{"formula": "Ni2Co43Cs", "sg": "P-31m, No. 162", "xc": "r²SCAN", "remark": "the magnetic order is undecided", "magnetic moment per formula unit [μB]": 80.02}
{"formula": "Fe3Ca5O10", "sg": "P4/mmm, No. 123", "xc": "r²SCAN", "magnetic moment [μB/formula unit]": 0.00}
{"formula": "Mo3InO6", "sg": "Cm, No. 8", "xc": "r²SCAN", "total spin moment [μB/formula unit]": 0.00}
{"formula": "Rh2PtCdO6", "sg": "Cmmm, No. 65", "xc": "r²SCAN", "net magnetic moment [μB per formula unit]": 1.52}
{"formula": "Ni4TaAs2", "sg": "P42/mnm, No. 136", "xc": "PBE", "magnetic moment [μB per formula unit]": 0.00}
{"formula": "caesium bismuth bromide", "sg": "P-3m1, No. 164", "xc": "r2SCAN+rVV10", "net moment [μB/formula unit]": 0.00}
{"formula": "NbCaN2", "sg": "R-3m, No. 166", "xc": "r2SCAN+rVV10", "net magnetic moment [μB/formula unit]": 0.00}
{"formula": "Fe2O(AsF6)4", "sg": "Pmc21", "xc": "r2SCAN+U+rVV10", "magnetic moment [μB/formula unit]": 0.00}